DFT results

Within PET-OMat, anharmonic (SCPH), on a structure that the potential relaxed and DFT didn't, Ba2Sn (Fm-3m) (temperature: 600) is found to have a lowest static mode wavenumber in the superlattice at 600 K from SCPH using a machine-learned force field of 22 cm⁻¹, a lowest cell-doubling ω_static (SCPH, 600 K, MLIP) of 26 cm⁻¹, a lowest static optical phonon frequency at Γ (SCPH, ML potential, 600 K) of 68 cm⁻¹, a σ^A (600 K, SCPH, MLIP, incl. zero-point motion) of 0.39, a V(600 K) from SCPH with an ML potential of 52.00 Å³/atom and a vibrational free energy F_vib at T = 600 K (SCPH, ML potential) of -294.3 meV per atom.